Calculated properties

According to r2SCAN, tetragonal Al2PdNi (P4/mmm, tetragonal) has a ΔE_hull of 63 meV/atom, an E_coh of 4.72 eV per atom, a density of states at the Fermi level of 0.35 per eV per atom, a Sommerfeld constant without mass enhancement of 3.32 mJ/(mol K²) and a density ρ of 6.96 g cm⁻³.
At the PBEsol+DMFT level, NiCu (R-3m) shows a γel of 13.498 mJ/(mol K²).
At the r2SCAN level, hexagonal Ga3Ni2Gd (P6/mmm, hexagonal) shows a ΔE_hull of 8 meV/atom, an E_coh of 4.22 eV per atom, a density of states at the Fermi level of 0.48 per eV per atom, a Sommerfeld constant without mass enhancement of 6.84 mJ/(mol K²) and a density ρ of 8.62 g cm⁻³.
According to PBEsol, cubic ordered NbW0.5Mo0.5 (F-43m, cubic) has a lowest optical phonon frequency at Γ (imaginary shown as negative) of 181.5 cm^-1, an average linear CTE at 300 K of 5.426 ×10⁻⁶ K⁻¹, an average Grüneisen parameter at 300 K of 1.651, a heat capacity at constant pressure (300 K) of 47.84 J/(mol K) and an entropy at 298.15 K of 60.60 J/(mol K).
According to PBEsol+DMFT, florenskyite (FeTiP) has a γel of 8.271 mJ/(mol K²).
At the PBEsol+DMFT level, FeGa (Pm-3m) shows a γel of 14.518 mJ/(mol K²).
At the PBEsol+DMFT level, hexagonal Al3CoNb3Si2 (P-62m, hexagonal) shows a γel of 9.351 mJ/(mol K²).
According to r2SCAN, orthorhombic AgCe2S4 (Fdd2, orthorhombic) has a ΔE_hull of 1 meV/atom, an E_coh of 5.02 eV per atom, a density of states at the Fermi level of 1.06 per eV per atom, a Sommerfeld constant without mass enhancement of 17.50 mJ/(mol K²) and a density ρ of 5.23 g cm⁻³.
According to r2SCAN, tetragonal Al5Ga8Ag (I-4, tetragonal) has a ΔE_hull of 121 meV/atom, an E_coh of 3.00 eV per atom, a density of states at the Fermi level of 0.37 per eV per atom, a Sommerfeld constant without mass enhancement of 12.2 mJ/(mol K²) and a density ρ of 5.19 g cm⁻³.
According to r2SCAN, Ni2RhInB (P4/mmm) has a ΔE_hull of 91 meV/atom, an E_coh of 4.96 eV per atom, a density of states at the Fermi level of 0.62 per eV per atom, a Sommerfeld constant without mass enhancement of 7.25 mJ/(mol K²) and a density ρ of 9.24 g cm⁻³.
At the r2SCAN level, monoclinic PbTlCs (Cm, monoclinic) shows a ΔE_hull of 10 meV/atom, an E_coh of 2.12 eV per atom, a density of states at the Fermi level of 0.39 per eV per atom, a Sommerfeld constant without mass enhancement of 2.73 mJ/(mol K²), a density ρ of 6.73 g cm⁻³ and a DFT+SOC formation energy of -0.310 eV per atom.
At the r2SCAN level, tetragonal BeAg2GeSe4 (I-4, tetragonal) shows a 50 K vibrational entropy of 55.2 J/(mol K), a 100 K vibrational entropy of 126.4 J/(mol K), a 200 K vibrational entropy of 231.2 J/(mol K), a 298 K vibrational entropy of 302.4 J/(mol K), a 600 K vibrational entropy of 435.2 J/(mol K) and a 1000 K vibrational entropy of 536.0 J/(mol K).
At the r2SCAN level, orthorhombic BiAl2SbO8 (Cmmm, orthorhombic) shows a lowest optical phonon frequency at Γ (imaginary shown as negative) of 105.9 cm^-1, an average linear CTE at 300 K of 4.476 ×10⁻⁶ K⁻¹, an average Grüneisen parameter at 300 K of 1.034, a heat capacity at constant pressure (300 K) of 211.4 J/(mol K) and an entropy at 298.15 K of 176.6 J/(mol K).
According to r2SCAN+U+rVV10, KAg2MnCl6 (P1) has a ΔE_hull of 45 meV/atom, a density of states at the Fermi level of 0.19 per eV per atom, a Sommerfeld constant without mass enhancement of 4.5 mJ/(mol K²) and a density ρ of 3.56 g cm⁻³.
According to r2SCAN, orthorhombic Au3PtY4 (Pmm2, orthorhombic) has a ΔE_hull of 1 meV/atom, an E_coh of 5.11 eV per atom, a density of states at the Fermi level of 0.65 per eV per atom, a Sommerfeld constant without mass enhancement of 12.24 mJ/(mol K²), a density ρ of 10.13 g cm⁻³ and a DFT+SOC formation energy of -1.081 eV per atom.
According to PBEsol+DMFT, orthorhombic ZnNiGe (Imma, orthorhombic) has a γel of 4.026 mJ/(mol K²).
In experiments on Ba7Ga4As9 (Pmmn), the density is 5.4 g/cm³ (orthorhombic, single crystal, calculated from X-ray cell). According to r2SCAN+rVV10, Ba7Ga4As9 (Pmmn) has a ΔE_hull of 0.0 meV/atom, an E_coh of 3.88 eV per atom, a density of states at the Fermi level of 0.03 per eV per atom, a Sommerfeld constant without mass enhancement of 1.6 mJ/(mol K²) and a density ρ of 5.42 g cm⁻³.
At the r2SCAN level, orthorhombic SrGe2B2O8 (Pnma, orthorhombic) shows an isochoric heat capacity CV at T = 50 K of 30 J/(mol K), an isochoric heat capacity CV at T = 100 K of 81 J/(mol K), an isochoric heat capacity CV at T = 200 K of 152 J/(mol K), an isochoric heat capacity CV at T = 298 K of 203 J/(mol K), an isochoric heat capacity CV at T = 600 K of 278 J/(mol K) and an isochoric heat capacity CV at T = 1000 K of 306 J/(mol K).
According to r2SCAN, MgGaAl6 (Amm2) has a ΔE_hull of 66 meV/atom, an E_coh of 3.24 eV per atom, a density of states at the Fermi level of 0.33 per eV per atom, a Sommerfeld constant without mass enhancement of 6.24 mJ/(mol K²) and a density ρ of 3.19 g cm⁻³.
At the r2SCAN level, orthorhombic AlCoSc (Pnma, orthorhombic) shows a ΔE_hull of 55 meV/atom, an E_coh of 4.54 eV per atom, a density of states at the Fermi level of 0.48 per eV per atom, a Sommerfeld constant without mass enhancement of 3.39 mJ/(mol K²) and a density ρ of 4.64 g cm⁻³.
According to PET-OMAD-S (machine-learned potential), rhombohedral W2TaN3 (R32, rhombohedral) has an entropy at 298.15 K of 126.54 J/(mol K).
According to r2SCAN, orthorhombic NiSr2Ge3 (Pmm2, orthorhombic) has a ΔE_hull of 22 meV/atom, an E_coh of 3.91 eV per atom, a density of states at the Fermi level of 0.39 per eV per atom, a Sommerfeld constant without mass enhancement of 5.52 mJ/(mol K²) and a density ρ of 5.30 g cm⁻³.
At the r2SCAN level, Ni3Pd2 (R-3m) shows a ΔE_hull of 77 meV/atom, an E_coh of 4.37 eV per atom, a density of states at the Fermi level of 0.77 per eV per atom, a Sommerfeld constant without mass enhancement of 9.00 mJ/(mol K²) and a density ρ of 10.22 g cm⁻³.
According to r2SCAN+rVV10, harmonic, trigonal Hf2SbSe6 (P-31m, trigonal) has a ratio of the frequencies just above and just below the lowest phonon gap in r2SCAN (1 for a gapless spectrum) of 1, a r2SCAN-calculated energy of zero-point motion of 24.1 meV/atom and a vibrational contribution to the entropy at 298 K using the r²SCAN functional of 360.9 J/(mol K).
According to r2SCAN+rVV10, Sn0.65In0.26Al0.09O1.82 glass (remark: a learned potential made the glass) has a vibrational entropy at 300 K of 2.37 k_B per atom and a ZPE of 68.6 meV/atom.
According to r2SCAN, tetragonal GaTi3 (I4/mmm, tetragonal) has a ΔE_hull of 5 meV/atom, a density of states at the Fermi level of 0.68 per eV per atom, a Sommerfeld constant without mass enhancement of 6.44 mJ/(mol K²) and a density ρ of 5.41 g cm⁻³.
According to PBEsol+DMFT, KFe2Se3 (Cmcm) has a γel of 22.842 mJ/(mol K²).
At the r2SCAN level, PuFeGeH2 (Cmcm) shows a ΔE_hull of 44 meV/atom, an E_coh of 3.72 eV per atom, a density of states at the Fermi level of 0.48 per eV per atom, a Sommerfeld constant without mass enhancement of 5.60 mJ/(mol K²), a density ρ of 10.31 g cm⁻³ and a DFT+SOC formation energy of -0.423 eV per atom.
According to PBEsol+DMFT, monoclinic Cu2Ca4S3O3 (C2, monoclinic) (remark: doubtful: the run may have ended in a false, metastable or unconverged electronic or spin state) has a γel of 0.62 mJ/(mol K²).
According to PBEsol+DMFT, orthorhombic WNb3C4 (Fmm2, orthorhombic) has a γel of 8.976 mJ/(mol K²).
At the r2SCAN+rVV10 level, triclinic Ga2BaSiSe6 (P1, triclinic) shows an isochoric heat capacity CV at T = 50 K of 96 J/(mol K), an isochoric heat capacity CV at T = 100 K of 163 J/(mol K), an isochoric heat capacity CV at T = 200 K of 215 J/(mol K), an isochoric heat capacity CV at T = 298 K of 232 J/(mol K), an isochoric heat capacity CV at T = 600 K of 245 J/(mol K) and an isochoric heat capacity CV at T = 1000 K of 248 J/(mol K).
At the r2SCAN level, orthorhombic Al2ZnSr2 (Immm, orthorhombic) shows a ΔE_hull of 71 meV/atom, an E_coh of 2.66 eV per atom, a density of states at the Fermi level of 0.46 per eV per atom, a Sommerfeld constant without mass enhancement of 5.45 mJ/(mol K²) and a density ρ of 3.62 g cm⁻³.